Calculated properties

According to DFT (r2SCAN), La2Zr2O7 [C2/m] (+3% biaxial strain in the (001) plane) has an effective mass of electrons of 0.55 m_e.